crystal	symmetry	method	result
LaGaO3	Imma	r2SCAN	conventional cell volume (Z = 4) 235.8 Å³
Cd1 F6 Li2 Mg1	P4/mmm, no. 123	r2SCAN+D3(BJ)	conventional cell volume 141.8 Å³; number of formula units Z 1; volume per atom 14.18 Å³
Co2 Fe13	C2/m, no. 12	r2SCAN	cell volume 347.4 Å³; number of atoms in the cell 30; volume per atom 11.58 Å³
Mo1 N2 Nb1	P-3m1, no. 164	LDA	conventional cell volume (4 atoms) 40.34 Å³
Pb2ZrTiO6	P4mm	SevenNet-l3i5 (machine-learned potential)	cell volume (10 atoms) 143.8 Å³; volume per atom 14.38 Å³
Ga1 In1 Te2	I4/mcm, no. 140	PBEsol	conventional cell volume 455.9 Å³; number of atoms in the cell 16
Ca1 Li1 Sb1	Pnma, no. 62	PET-MAD-S 1.6 (machine-learned potential)	unit cell volume 293.6 Å³; number of formula units Z 4; volume per atom 24.47 Å³
Ca4CI4	I4/mmm	PET-MAD-S 1.6 (machine-learned potential)	conventional cell volume 530.9 Å³; number of atoms in the cell 18
D022 VNi3	-	BEEF-vdW	volume of the conventional unit cell (Z = 2) 91.28 Å³; volume per atom 11.41 Å³
Ag1 Al2 Ti1	P4/mmm, no. 123	r2SCAN	unit cell volume 64.37 Å³; number of atoms in the cell 4
Bi1 Lu1 O4	I41/a, no. 88	CHGNet 0.3.0 (machine-learned potential)	volume of the unit cell (Z = 4) 313.7 Å³
Mg4 S1 Sn2 Te5	P3m1, no. 156	PBEsol	conventional cell volume 315.5 Å³; number of atoms in the cell 12
B4 O8 Po1	C2/c, no. 15	r2SCAN	cell volume 450.3 Å³; number of atoms in the cell 52
cubic vacancy-ordered double perovskite Rb2TeI6	-	r2SCAN	cell volume 1633 Å³; number of atoms in the cell 36; volume per atom 45.36 Å³
Nb2CN	P4/mmm	r2SCAN	unit cell volume 43.92 Å³; number of formula units Z 1; volume per atom 10.98 Å³
B6Ge	R-3m	r2SCAN	conventional cell volume (hexagonal axes) 399.9 Å³; number of formula units Z 6